Simulation summary

Within r2SCAN+U, Cu3Fe4(PO4)6 [P-1, #2] is found to have a hole mass (at 9° from [1−11]) of 18 m_e and a hole mass (at 8° from [111]) of 35 m_e. half-Heusler ScPtSb was studied in r2SCAN+rVV10, where its shear modulus equals 62 GPa and its Young's modulus equals 159 GPa. Within DFT-r2SCAN, Sr6RhAg2 [P21/c, #14] is found to have a mean Bader basin volume (Sr) of 30.5 Å³, a mean Bader basin volume (Rh) of 47.9 Å³ and a mean Bader basin volume (Ag) of 57.6 Å³. Within DFT-r2SCAN, YGa5Al [P4/mmm, #123] is found to have a unscreened plasma energy of free electrons of 7.33 eV, a lowest plasmon of 13.99 eV, a plasmonic quality −ε1/ε2 at 633 nm of 1.1, a sunlight absorbed by an opaque piece of 22 %, a daylight through a 10 nm film of 18 % and a width of hyperbolic range of 0.00 eV. Within r2SCAN+rVV10, VTe [P4/nmm, #129] (at 600 K) is found to have a median speed (heat carriers along the worst direction) of 1.1 km/s and a median lifetime (heat carriers along the worst direction) of 33 ps. Within r2SCAN+rVV10, SrGe2 [P-3m1, #164] is found to have a density of 5.16 g/cm³, an energy above competing phases of -51 meV/atom, a cohesive energy of 3.95 eV/atom and a states at Fermi level of 0.10 per eV per atom. SrMg6Zn6 [Immm, #71] was studied in DFT-r2SCAN, where its plasma energy (a) equals 6.1 eV, its plasma energy (b) equals 4.9 eV and its plasma energy (c) equals 4.9 eV. In5AlAs3P3 [P3m1, #156] was studied in DFT-r2SCAN, where its density equals 4.864 g/cm³, its mean distance to the nearest neighbour equals 2.543 Å, its lattice constant a equals 4.193 Å, its lattice constant c equals 20.60 Å and its mean distance from the P site to its 4 nearest neighbours equals 2.548 Å.